{"formula": "rhombohedral AlCrO₃", "sg": "R3̄", "xc": "r2SCAN+U", "strain at the best match to Ni(111) that keeps its symmetry [%]": 1.3, "smallest cell that fits Ni(111) within 2% [Å²]": 21, "strain at the best simple match to Ni(111) that keeps its symmetry [%]": 1.3, "strain at the best simple match to Ni(111) [%]": 1.3}